Compound  Space group  Method  Volume of the conventional unit cell (Z = 2) [Å³]  Volume per atom [Å³]
Ag₃Sb  No. 59  CHGNet 0.3.0 (machine-learned potential)  159.3  19.91